DFT results

With self-consistent phonons (a learned potential corrected by r²SCAN+rVV10, on DFT's structure as the potential relaxed it when warm), we obtain for rhombohedral In₃Tl₂Rh₅Nb₅Li₅ [R3m] (temperature: 300) a vibrational free energy at 300 K by SCPH in a potential corrected to r2SCAN of -4.4 meV per atom, a vibrational entropy at 300 K by SCPH in a potential corrected to r2SCAN of 582 J/(mol K), a temperature from which it is stable by SCPH in a potential corrected to r2SCAN of 0.0 K and an anharmonicity σ, without zero-point motion, at 300 K by SCPH in a potential corrected to r2SCAN of 0.15.
Calculations on BaAl4SnTe8 [C2] (temperature: 300) with self-consistent phonons (a learned potential corrected by r²SCAN, on DFT's structure as the potential relaxed it when warm) yield a vibrational free energy at 300 K by SCPH in a potential corrected to r2SCAN of -48.6 meV per atom, a vibrational entropy at 300 K by SCPH in a potential corrected to r2SCAN of 589 J/(mol K) and an anharmonicity σ, without zero-point motion, at 300 K by SCPH in a potential corrected to r2SCAN of 0.25.